Simulation summary

Calculations on BaMg3Ag2 (No. 12) with r2SCAN yield a colour CIELAB (L*) of 88, a colour CIELAB (a*) of 3, a colour CIELAB (b*) of 2 and a colour CIELAB (C*) of 4.
With PET-MAD-S 1.6 (machine-learned potential), we obtain for HfZr2Co3Zn3In3 (No. 44) (remark: without LO-TO splitting) a top optical phonon of 228 cm⁻¹.
With r2SCAN, we obtain for ErRhGe (Pnma) a mean interband ε2 from 800 to 2500 nm of 28.
With r2SCAN, we obtain for Pd2AgBi (No. 225) a mean Bader charge (Pd) of -0.29 e, a mean Bader charge (Ag) of 0.07 e and a mean Bader charge (Bi) of 0.50 e.
Calculations on the Cl(O) defect in triclinic silver dimolybdate (2i site at (0.17, 0.05, 0.67)) with HSE06 yield a transition level above valence band (+1/0) of 2.06 eV and a transition level below conduction band (+1/0) of 1.03 eV.
With r²SCAN with HSE06 band edges, we obtain for the Mg(Al) defect in theta-alumina (4i site at (0.34, 0, 0.18)) (remark: further charges may be stable) a unpaired electrons (charge 0) of 1 and a unpaired electrons (charge -1) of 0.00.
Calculations on Ge2TeSe (R-3m) with HSE06 yield a theoretical band gap of 0.53 eV.
With r²SCAN with spin–orbit coupling, we obtain for costibite CoSbS (Pmn21) (remark: The undoped crystal's own electrons and holes change the coefficient by 10 μV/K or more up to 10²⁰ per cm³ at 300 K, up to 10²⁰ at 600 K and up to 10²⁰ at 900 K, and the second set's often at heavier doping and lower temperature too. Those values, of which some even have their sign reversed, hang on the overlap, and on giving electrons and holes the same relaxation time. r2SCAN can close a real gap. HSE06 gives these bands a gap of 0.58 eV) a undoped Seebeck coefficient (c, 300 K) of -5 μV/K, a undoped Seebeck coefficient (c, 600 K) of -11 μV/K and a undoped Seebeck coefficient (c, 900 K) of -19 μV/K.
Calculations on YbMgNiH4 (P213) with r2SCAN (remark: signs depend on the cell's orientation) yield a piezoelectric stress coefficient (e14) of 0.11 C/m².
With r2SCAN, we obtain for Sc4Ti2In3N3 (No. 15) a nearest neighbours (Ti–N) of 2.10 Å, a nearest neighbours (Sc–N) of 2.21 Å and a nearest neighbours (In–In) of 3.03 Å.
Calculations on Rb3LiPu2S6 (No. 12) with r²SCAN+rVV10 yield an electron mass (along a) of 6.0 m_e and an electron mass (along b) of 37 m_e.
Calculations on negative charge carriers (e⁻) in C14H16N2O8Zn (No. 2) with HSE06 with spin–orbit coupling yield a highest power factor over relaxation time (300 K) of 7.3 ×10¹⁰ W/(m K² s), a highest power factor over relaxation time (600 K) of 11 ×10¹⁰ W/(m K² s) and a highest power factor over relaxation time (900 K) of 12 ×10¹⁰ W/(m K² s).
Calculations on Mn2Co3Al (No. 65) ((100)-plane biaxial strain: +2.25%, cell clamped out of plane) with WC yield a net moment of 1.34 μB per atom.
Calculations on the O(S) defect in stannite-type CZTS (site fraction 1/16) with WC yield a theoretical gap between filled and empty levels of 0.032 eV.
Experimentally, Zr (P63/mmc) has an electron–phonon coupling constant of 0.41 (empirical value). With r2SCAN, we obtain for alpha-zirconium a plasma energy of 4.1 eV, a root mean square Fermi speed of 0.45 ×10⁶ m/s, a states of both spins at Fermi level of 0.72 per eV per atom, an electron phonon coupling lambda of 0.54, a transport electron phonon coupling of 0.60 and a phonon energy below which half of the transport coupling lies of 11 meV.
Calculations on Nb3Co2Si (No. 227) with r2SCAN yield a theoretical band gap of 0.00 eV.
Calculations on the neutral Va(Ga) defect (site 5 of 5) in InGa5PSb5 (No. 156) (36-atom cell, chemical potentials of the pure elements) with optPBE-vdW (remark: doubtful: it includes the strain energy of another functional's geometry) yield a defect formation energy of 1.24 eV.
Calculations on Co2FePdSe6 (No. 146) with r2SCAN yield a field gradient Vzz (Fe) of 6.99 ×10²¹ V/m² and a field gradient's asymmetry (Fe) of 0.00.
Calculations on TiAl2 (No. 65) ((100)-plane biaxial strain: -3%, cell clamped out of plane) with EAM (force field) yield a lowest optical phonon at the zone centre (negative if imaginary) of 216.4 cm⁻¹.
Calculations on the H(i)-B(Si) associate in zinc-blende Si0.5Ge0.5 (alloy in an ordered configuration) with HSE06 (remark: B_Si–H_i(0) can rearrange into a lower defect) yield a net spin moment (charge 0) of 0 μB.
Calculations on CaAu2In (No. 194) with r2SCAN yield a reflectance (450 nm) of 43 %, a reflectance (550 nm) of 70 %, a reflectance (633 nm) of 74 % and a reflectance (650 nm) of 75 %.
Calculations on cubic platinum dibismuthide with r2SCAN yield an energy of formation of -0.27 eV per atom.
With r2SCAN, we obtain for BiCr4Se8 (R-3m) a states at the Fermi level per eV per atom of its element (Bi 6s) of 0.015, a states at the Fermi level per eV per atom of its element (Bi 6p) of 0.074, a states at the Fermi level per eV per atom of its element (Cr 3d) of 0.30 and a states at the Fermi level per eV per atom of its element (Se 4p) of 0.43.
With r²SCAN+rVV10, we obtain for Bi3InSe6 (No. 36) a nearest neighbours (In–Se) of 2.55 Å and a nearest neighbours (Bi–Se) of 2.88 Å.
Calculations on the (001) surface of Pt2GeP2S (No. 4) with r2SCAN yield a surface ionization energy of 5.39 eV.
With SOGGA, we obtain for the (110) surface of BaCuGa2 (Cmcm) (7.8 Å film) a theoretical band gap of 0.00 eV.
Calculations on AgSn4Te5 (No. 139) with r²SCAN+rVV10 yield a unscreened plasma energy of free electrons of 3.44 eV, a least unscreened plasma energy over polarisations of 3.31 eV, a lowest plasmon of 14.88 eV, a plasmonic quality −ε1/ε2 at 633 nm of 0.09, a sunlight absorbed by an opaque piece of 37 % and a daylight through a 10 nm film of 12 %.
Calculations on V3Rh (No. 71) with r2SCAN yield a field gradient Vzz (Rh) of 9.32 ×10²¹ V/m² and a field gradient's asymmetry (Rh) of 0.24.
With SOGGA, we obtain for La2ScAlO6 (No. 187) a volume of 17.3 Å³ per atom.
Calculations on W3Te2Se4 (No. 187) with r²SCAN with spin–orbit coupling (remark: The undoped crystal's own electrons and holes change the coefficient by 10 μV/K or more up to 10¹⁸ per cm³ at 600 K and up to 10¹⁹ at 900 K, and the second set's often at heavier doping and lower temperature too. Those values, of which some even have their sign reversed, hang on the gap, and on giving electrons and holes the same relaxation time. r2SCAN usually makes a gap too narrow. HSE06 gives these bands a gap of 0.77 eV) yield a undoped conductivity over relaxation time (a, 300 K) of 0.00011 ×10¹⁸ per Ω m s, a undoped conductivity over relaxation time (a, 600 K) of 0.048 ×10¹⁸ per Ω m s and a undoped conductivity over relaxation time (a, 900 K) of 0.46 ×10¹⁸ per Ω m s.
Calculations on VCu2Zn3 (No. 123) with r2SCAN (remark: metallic, and in good metals electrons carry most of the heat) yield an electronic thermal conductivity by Wiedemann Franz at 300 K of 66 W/(m K), a bulk over shear modulus of 2.10, a longitudinal sound speed of 5.12 km/s, a transverse sound speed of 2.77 km/s, a mean sound speed of 3.09 km/s, a Debye temperature of 392 K and a minimum lattice thermal conductivity of 1.1 W/(m K).
Calculations on Cd2SnGeP4 (No. 82) with r2SCAN yield a net moment of 0.00 μB per atom.